First-principles data

formula & symmetry & case & method & remark & result \\
\hline
m-ZrO$_{2}$ & - & defect pair of a La-for-Zr substitution and a Mg-for-Zr substitution & HSE & - & net spin moment (charge -3) 0 μB \\
monoclinic HfO2 & P21/c & W on Hf's site next to a vacancy of Hf & HSE & the host may rearrange around W_Hf–v_Hf(+1); W_Hf–v_Hf can rearrange into a lower defect & net spin moment (charge +1) 1 μB \\
theta-Al$_{2}$O$_{3}$ & - & Ga-for-Al substitution & HSE & - & net spin moment (charge 0) 0 μB \\
InGaZnO$_{4}$ & P2/m & interstitial F, compositionally ordered alloy & HSE & F_i(+1) can rearrange into a lower defect; F_i can rearrange into a lower defect & net spin moment (charge +1) 2 μB \\
cubic Sc2O3 & Ia-3 & F on O's site next to a vacancy of Sc & HSE & the host may rearrange around F_O–v_Sc(+1) & net spin moment (charge +1) 1 μB \\
alpha-BeO & - & beryllium divacancy & HSE & v_Be–v_Be(-4) may not be converged; v_Be–v_Be can rearrange into a lower defect & net spin moment (charge -4) 0 μB \\
2H-AlN & - & Al vacancy & HSE & v_Al can rearrange into a lower defect; another spin is within 0.1 eV & net spin moment (charge +1) 0 μB \\
bixbyite In$_{2}$O$_{3}$ & Ia$\bar{3}$ & defect pair of a Ge-for-In substitution and a N-for-O substitution & HSE & the host may rearrange around Ge_In–N_O(+5); Ge_In–N_O(+5) may not be converged & net spin moment (charge +5) 1 μB \\
HfSiO4 & I41/amd & B on Si's site next to Si on Hf's site & HSE & the host may rearrange around B_Si–Si_Hf(+2); another spin is within 0.1 eV & net spin moment (charge +2) 3 μB \\
Ge-I & - & defect pair of the vacancy and interstitial F & HSE & another spin is within 0.1 eV & net spin moment (charge -1) 2 μB \\
quartz (SiO$_{2}$) & P3$_{2}$21 & defect pair of an Al-for-Si substitution and a N-for-O substitution & HSE & - & net spin moment (charge +1) 1 μB; net spin moment (charge 0) 2 μB; net spin moment (charge -1) 1 μB; net spin moment (charge -2) 0 μB \\
α-quartz GeO2 & P3121 & vacancy of O next to interstitial H & HSE & - & net spin moment (charge +1) 0 μB; net spin moment (charge -1) 0 μB \\
beta-Ga2O3 & C2/m & S on O's site next to Zr on Ga's site & HSE & S_O–Zr_Ga(+5) may not be converged; the host may rearrange around S_O–Zr_Ga(+5) & net spin moment (charge +5) 0 μB \\
cubic Y$_{2}$O$_{3}$ & - & defect pair of a N-for-O substitution and the O vacancy & HSE & - & net spin moment (charge +4) 1 μB; net spin moment (charge +2) 1 μB; net spin moment (charge +1) 0 μB; net spin moment (charge 0) 1 μB; net spin moment (charge -1) 0 μB; net spin moment (charge -2) 1 μB \\
c-Si & - & defect pair of a substitutional N dopant and interstitial Ni & HSE & the host may rearrange around N_Si–Ni_i(-1) & net spin moment (charge -1) 0 μB \\
wurtzite GaN & P6$_{3}$mc & defect pair of a Cd-for-Ga substitution and interstitial Li & HSE & - & net spin moment (charge +1) 1 μB; net spin moment (charge 0) 0 μB \\
ordered Hf$_{0.5}$Zr$_{0.5}$O$_{2}$ & Pc & defect pair of an Al-for-Zr substitution and a La-for-Hf substitution, compositionally ordered alloy & HSE & the host may rearrange around Al_Zr–La_Hf(+1) & net spin moment (charge +1) 1 μB \\
C & Fd$\bar{3}$m & substitutional N dopant & HSE & - & net spin moment (charge +1) 0 μB; net spin moment (charge 0) 1 μB; net spin moment (charge -1) 0 μB \\
rutile SnO$_{2}$ & P4$_{2}$/mnm & defect pair of an Al-for-Sn substitution and an In-for-Sn substitution & HSE & another spin is within 0.1 eV & net spin moment (charge 0) 2 μB \\
zinc-blende GaAs & - & defect pair of a B-for-Ga substitution and a Ga-on-As antisite & HSE & B_Ga–Ga_As can rearrange into a lower defect & net spin moment (charge +1) 1 μB; net spin moment (charge -1) 1 μB \\
cubic BN & - & defect pair of an O-for-N substitution and the B vacancy & HSE & - & net spin moment (charge +1) 1 μB; net spin moment (charge 0) 2 μB; net spin moment (charge -1) 1 μB; net spin moment (charge -2) 0 μB \\
MgO & Fm$\bar{3}$m & defect pair of a Ti-for-Mg substitution and interstitial H & HSE & - & net spin moment (charge +3) 0 μB; net spin moment (charge +2) 1 μB; net spin moment (charge +1) 0 μB; net spin moment (charge 0) 1 μB; net spin moment (charge -1) 2 μB \\
zinc-blende GaP & F-43m & Cd on Ga's site next to N on P's site & HSE & - & net spin moment (charge -1) 0 μB \\
cubic CaF$_{2}$ & - & defect pair of the Ca vacancy and a F self-interstitial & HSE & the host may rearrange around v_Ca–F_i(+1); another spin is within 0.1 eV & net spin moment (charge +1) 2 μB \\